Computed values

At the r²SCAN level, FeMnV4 (C2/m) (remark: metallic, and in good metals electrons carry most of the heat) shows a Pugh's ductility index (B/G) of 1.26, a longitudinal sound velocity v_L of 5.59 km/s, a transverse sound velocity of 3.47 km/s, a mean sound speed of 3.83 km/s, a Debye temp. of 487 K and a minimum lattice thermal conductivity of 1.3 W/m-K.
At the r²SCAN level, ZrCu2Ba2S5 (C2/m) shows a Pugh's ductility index (B/G) of 1.75, a longitudinal sound velocity v_L of 4.65 km/s, a transverse sound velocity of 2.65 km/s, a mean sound speed of 2.95 km/s, a Debye temp. of 311 K and a minimum lattice thermal conductivity of 0.70 W/m-K.